DFT results

[DFT (r2SCAN)] Zr3Co8Al (R3m): log moment slope with log volume = 1.82, hydrostatic bulk modulus = 164 GPa